Computed values

Ag2HgSnTeSe3 (space group Cm) | HSE06 | magnetic moment: 0.00 μB per formula unit
Mn2Fe5 (space group P-1) | r2SCAN | total magnetization per formula unit: 12.85 Bohr magnetons
Ba2ScOsO6 (space group Fm-3m) | r2SCAN | net magnetic moment: 0.00 μB per formula unit
BaLa5Te8 (space group I-4) | r2SCAN+rVV10 | magnetic moment per formula unit: 0.00 μB
AuMnS2 (space group P2/c) | PBEsol (remark: another spin order may be lower) | total magnetic moment: 2.02 μB per formula unit
TiVC2 (space group R-3m) | r2SCAN | magnetic moment: 0.00 μB/formula unit
BaMg2(PO4)2 (space group R-3) | r2SCAN | total magnetic moment: 0.00 μB/formula unit
GdCoPbSi2 (space group Ama2) | r2SCAN (remark: another spin order may be lower) | magnetic moment per formula unit: 6.99 μB
ErCl3 (space group C2/m) | r2SCAN+rVV10 (remark: 4f moments left out) | net magnetic moment: 0.00 μB/formula unit
Sc2PdGe2 (space group C2/m) | r2SCAN | magnetic moment: 0.44 μB per formula unit
SrGa4O7 (space group C2/c) | r2SCAN | magnetic moment: 0.00 μB/formula unit
Pd3Co3Sn2 (space group R-3m) | PBEsol (remark: another spin order may be lower) | magnetic moment: 4.39 μB per formula unit
Zr4V2In3C3 (space group C2/c) | r2SCAN | magnetic moment: 0.00 μB per formula unit
Ca2Ge2ICl5 (space group P3m1) | r2SCAN+rVV10 | net magnetic moment: 0.00 μB/formula unit
Tl5UTe5 (space group P-1) | r2SCAN+rVV10 | magnetic moment per formula unit: 0.00 μB
Y3In (space group Pm-3m) | PBE | net magnetic moment: 0.75 μB per formula unit
Sr2YMn2FeO9 (space group P-3c1) | HSE06 | magnetic moment per formula unit: 0.00 μB
Sc2Ge2NF13 (space group P-1) | r2SCAN+rVV10 | total magnetic moment: 0.00 μB per formula unit
SrCaSi (space group Pnma) | LAK | total magnetic moment per formula unit: 0.00 μB
Sr2CoAsO6 (space group I4/m) | BLYP (remark: not the ground state) | total magnetic moment: 3.91 μB per formula unit
Ir2CoAl4 (space group P4/mmm) | MS1 (remark: another spin order may be lower) | magnetic moment: 0.56 μB/formula unit
Cs2Cu3HgF12 (space group C2/m) | r2SCAN | magnetic moment per formula unit: 1.56 μB
Sr3CoFe2O6 (space group P4/mmm) | LDA (remark: another spin order may be lower) | magnetic moment: 6.69 μB/formula unit
Mn4FePtNi4 (space group P4/m) | PBEsol (remark: another spin order may be lower) | magnetic moment: 20.51 μB per formula unit